Ir2MnAl (space group P4/mmm) / DFT (r2SCAN) / largest spin moment within a sphere: 3.84 μB
Ti2VSb (space group P42/mmc) / DFT (r2SCAN) / largest spin moment within a sphere: 1.79 μB
K2TlCu3F12 (space group C2/m) / DFT (r2SCAN) / largest spin moment within a sphere: 0.99 μB
Ir2FeSi (space group P4/mmm) / DFT (r2SCAN) / largest spin moment within a sphere: 3.33 μB
ScMn2Al4 (space group I4/mmm) / DFT (r2SCAN) / largest spin moment within a sphere: 2.99 μB
TaVO4 (space group Cmmm) / r²SCAN+U / largest spin moment within a sphere: 1.54 μB
Yb4Mn2Sn5 (space group C2/m) / DFT (r2SCAN) / largest spin moment within a sphere: 4.04 μB
BaCo2Ga3 (space group Cmcm) / DFT (r2SCAN) / largest spin moment within a sphere: 1.54 μB / best other order less best altermagnet: -272 meV per magnetic atom
MgMnAs (space group P4/nmm) / DFT (r2SCAN) / largest spin moment within a sphere: 3.52 μB
Fe2RuIr6 (space group P-1) / DFT (r2SCAN) / largest spin moment within a sphere: 3.07 μB
Hf3Zr3FeSn2 (space group P-62m) / DFT (r2SCAN) / largest spin moment within a sphere: 1.63 μB
Zr2Mn2Sn (space group Cmmm) / DFT (r2SCAN) / largest spin moment within a sphere: 3.46 μB
CrNb2Se2S4 (space group Pm) / r²SCAN+rVV10 / largest spin moment within a sphere: 2.32 μB
BaAgZnF7 (space group P21/c) / DFT (r2SCAN) / largest spin moment within a sphere: 0.94 μB / best other order less best altermagnet: -5.3 meV per magnetic atom
In3CrF6 (space group P4/mnc) / r²SCAN+U / largest spin moment within a sphere: 2.42 μB / mean spin splitting in the top 1 eV of filled states: 0.012 eV / mean spin splitting in the bottom 1 eV of empty states: 0.017 eV / best other order less best altermagnet: -0.4 meV per magnetic atom
Co2Al3 (space group I4/mmm) / DFT (r2SCAN) / largest spin moment within a sphere: 0.85 μB
Ta2Mn3Sn (space group P63/mmc) / DFT (r2SCAN) / largest spin moment within a sphere: 3.03 μB
NaCoRuCl6 (space group C2) / r²SCAN+U / largest spin moment within a sphere: 2.67 μB
Ca2NiRh2 (space group Immm) / DFT (r2SCAN) / largest spin moment within a sphere: 0.34 μB
BaInF6 (space group P2/c) / DFT (r2SCAN) / largest spin moment within a sphere: 0.46 μB
V2P2O7 (space group C2/m) / r²SCAN+U / largest spin moment within a sphere: 2.27 μB
ruthenium dioxide (space group P21/c) / DFT (r2SCAN) / largest spin moment within a sphere: 0.48 μB
Na2LiCrH6 (space group Fm-3m) / DFT (r2SCAN) / largest spin moment within a sphere: 2.10 μB
Sc4CoNi2Cu (space group R-3m) / DFT (r2SCAN) / largest spin moment within a sphere: 1.31 μB
Rb2CaUTe4 (space group P2/m) / r²SCAN+rVV10 / largest spin moment within a sphere: 2.15 μB
Rb2KUS4 (space group P2/m) / r²SCAN+rVV10 / largest spin moment within a sphere: 1.18 μB
NaMnF3 (space group R3c) / r²SCAN+U / largest spin moment within a sphere: 4.24 μB / mean spin splitting in the top 1 eV of filled states: 0.005 eV / mean spin splitting in the bottom 1 eV of empty states: 0.006 eV / best other order less best altermagnet: 7.0 meV per magnetic atom
lithium cobalt arsenate (space group Pnma) / r²SCAN+U / largest spin moment within a sphere: 2.61 μB / best other order less best altermagnet: -3.0 meV per magnetic atom
Mn2NiZnN (space group P4/mmm) / DFT (r2SCAN) / largest spin moment within a sphere: 2.99 μB / best other order less best altermagnet: -48 meV per magnetic atom
MgTcF6 (space group P-31c) / DFT (r2SCAN) / largest spin moment within a sphere: 1.74 μB / mean spin splitting in the top 1 eV of filled states: 0.006 eV / mean spin splitting in the bottom 1 eV of empty states: 0.00 eV / best other order less best altermagnet: 0.1 meV per magnetic atom
MgMn2(PO4)2F2 (space group P-1) / r²SCAN+U / largest spin moment within a sphere: 3.39 μB
KCrO2 (space group R-3m) / r²SCAN+U / largest spin moment within a sphere: 2.49 μB